Computed values

1. MnFeAl in I4mm: DFT-r2SCAN slope of ln(magnetic moment) vs. ln(volume) 0.82, bulk modulus (K) 107 GPa
2. CaLa5 in P4/mmm: DFT-r2SCAN slope of ln(magnetic moment) vs. ln(volume) 1.81, bulk modulus (K) 21.1 GPa
3. ScCoPdIn in F-43m: DFT-r2SCAN slope of ln(magnetic moment) vs. ln(volume) 0.75, bulk modulus (K) 121 GPa
4. Sc3CrB7 in Cmcm: DFT-r2SCAN slope of ln(magnetic moment) vs. ln(volume) 1.90, bulk modulus (K) 191 GPa
5. Co2Si in Pbcm: DFT-r2SCAN slope of ln(magnetic moment) vs. ln(volume) 1.38, bulk modulus (K) 201 GPa
6. MnGaGe in I4/mmm: DFT-r2SCAN slope of ln(magnetic moment) vs. ln(volume) 1.30, bulk modulus (K) 56.2 GPa
7. TiCu4In in F-43m: DFT-r2SCAN slope of ln(magnetic moment) vs. ln(volume) 2.14, bulk modulus (K) 136 GPa
8. B2 MnRh: DFT-r2SCAN slope of ln(magnetic moment) vs. ln(volume) 0.50, bulk modulus (K) 174 GPa
9. V2CrNi9 in P4/mmm: DFT-r2SCAN slope of ln(magnetic moment) vs. ln(volume) 0.86, bulk modulus (K) 218 GPa
10. CaY2Sc in P4/mmm: DFT-r2SCAN slope of ln(magnetic moment) vs. ln(volume) -0.25, bulk modulus (K) 34.0 GPa
11. VPdPtAu in P4mm: DFT-r2SCAN slope of ln(magnetic moment) vs. ln(volume) 2.15, bulk modulus (K) 177 GPa
12. Ba2MoF7 in P1: r²SCAN+U slope of ln(magnetic moment) vs. ln(volume) 0.02, bulk modulus (K) 53.9 GPa